Computed values

[r²SCAN] TaNbVRu in F-43m: energy above hull (E_hull) = 39 meV atom⁻¹, atomisation energy per atom = 6.62 eV/atom, N(E_F) = 0.47 per eV per atom, bare linear specific-heat coefficient γ_b = 4.48 mJ/(mol K²), theoretical density = 11.31 g/cm3, ΔH_f (incl. SOC) = -0.284 eV/atom
[r2SCAN+rVV10, harmonic, at constant volume] Te₂SeO₇ in Pmn2₁, orthorhombic: isochoric heat capacity at 298 K from r2SCAN harmonic lattice dynamics = 187 J/(mol K)
[r²SCAN] Al₄AgSr₂Si₃ in P4̄m2, tetragonal: energy above hull (E_hull) = 101 meV atom⁻¹, atomisation energy per atom = 3.75 eV/atom, N(E_F) = 0.31 per eV per atom, bare linear specific-heat coefficient γ_b = 7.4 mJ/(mol K²), theoretical density = 3.80 g/cm3
[r²SCAN] Pt₃La₂Ca₂ in R3̄m, rhombohedral: energy above hull (E_hull) = 85 meV atom⁻¹, atomisation energy per atom = 5.15 eV/atom, N(E_F) = 0.71 per eV per atom, bare linear specific-heat coefficient γ_b = 11.62 mJ/(mol K²), theoretical density = 8.66 g/cm3, ΔH_f (incl. SOC) = -0.955 eV/atom
[a learned potential, harmonic, on a structure that the potential relaxed and DFT didn't] Hf14ZrMoO32 in P1, element: Mo: first phononic band gap edge ratio from a machine-learned interatomic potential (upper/lower, 1 when there is no gap) = 1, E_ZP (ML potential) = 70.4 meV atom⁻¹, MLIP vibrational entropy S_vib at 298 K = 864 J/(mol K), Mo phonon band center (MLIP) = 259 1/cm, single-axis rms vibrational amplitude of molybdenum at 298 K with a machine learning interatomic potential = 0.049 angstrom
[r²SCAN] Sr2GeSi2 in C2/m: energy above hull (E_hull) = 90 meV atom⁻¹, atomisation energy per atom = 3.81 eV/atom, N(E_F) = 0.39 per eV per atom, bare linear specific-heat coefficient γ_b = 4.60 mJ/(mol K²), theoretical density = 3.90 g/cm3
[r2SCAN+rVV10, harmonic, at constant volume] Be₄GeTe₅ in P3m1, trigonal: isochoric heat capacity at 298 K from r2SCAN harmonic lattice dynamics = 215 J/(mol K)
[r²SCAN] Ni₂In₃ with 1 of 8 Ni atoms replaced by Au and 6 of 12 In atoms by Pb (remark: it fails the test of stability): (V_compound − V_elements)/V_elements = -5.36 %, enthalpy of formation = 0.0069 eV/atom, decomposition energy (compound minus competing phases) = 0.1530 eV/atom
[r²SCAN] BaAuAlGe2 in I4mm: energy above hull (E_hull) = 79 meV atom⁻¹, atomisation energy per atom = 3.87 eV/atom, N(E_F) = 0.30 per eV per atom, bare linear specific-heat coefficient γ_b = 3.55 mJ/(mol K²), theoretical density = 7.41 g/cm3, ΔH_f (incl. SOC) = -0.520 eV/atom
[PET-OMAD-S (machine-learned potential)] Au3VTe4 in P-43m: lowest zone-center optical phonon frequency (negative if imaginary) = 38.17 1/cm, average linear CTE at 300 K = 8.115 10⁻⁶/K, Grüneisen parameter at 300 K = 0.421, constant-pressure heat capacity at 300 K = 193.28 J/(mol K), S(298.15 K) = 364.96 J/(mol K)
[PBEsol+DMFT] ZnFeRuTa in Imm2, orthorhombic: Sommerfeld coefficient = 19.404 mJ/(mol K²)
[r²SCAN] Pd5Pt6Ag in Immm: energy above hull (E_hull) = 24 meV atom⁻¹, atomisation energy per atom = 4.81 eV/atom, N(E_F) = 1.57 per eV per atom, bare linear specific-heat coefficient γ_b = 44.3 mJ/(mol K²), theoretical density = 16.45 g/cm3, ΔH_f (incl. SOC) = -0.026 eV/atom